Computed values

[r²SCAN] Y3ZrN4 (No. 65): a-axis plasma energy = 4.8 eV, ħω_p,b = 4.7 eV, plasma energy along the c axis = 4.9 eV
[r²SCAN] alpha-diplatinum silicide: a-axis plasma energy = 6.2 eV, plasma energy along the c axis = 9.4 eV
[r²SCAN] Ni3In2S2 (R-3m): a-axis plasma energy = 3.6 eV, plasma energy along the c axis = 2.4 eV
[r²SCAN] Hf2PSe2 (R-3m): Drude plasma energy = 3.8 eV, vF,rms = 0.71 ×10⁶ m/s, density of states at the Fermi level for both spins = 0.25 per eV per atom, electron–phonon coupling constant λ = 0.46, electron–phonon transport coupling constant λtr = 0.66, energy below which phonons contribute 50% of the transport coupling constant λtr = 9.9 meV
[PBEsol + SOC] LaPtIn (No. 189): a-axis plasma energy = 2.5 eV, plasma energy along the c axis = 3.6 eV
[PBEsol + SOC] Sc3As2Te (No. 139): Drude plasma energy = 4.0 eV, vF,rms = 0.64 ×10⁶ m/s, density of states at the Fermi level for both spins = 0.31 per eV per atom, electron–phonon coupling constant λ = 0.24, electron–phonon transport coupling constant λtr = 0.30, energy below which phonons contribute 50% of the transport coupling constant λtr = 22 meV
[r²SCAN] VWMo (No. 107): Drude plasma energy = 6.9 eV, vF,rms = 0.84 ×10⁶ m/s, logarithmic average phonon frequency ω_log = 23 meV, ħω̄_2 = 26 meV, λ⟨ω²⟩ = 130 meV², phonon energy at 50% of the integrated e-ph coupling strength λ = 26 meV
[r²SCAN] BaCu2As2 (No. 139): a-axis plasma energy = 4.7 eV, plasma energy along the c axis = 3.3 eV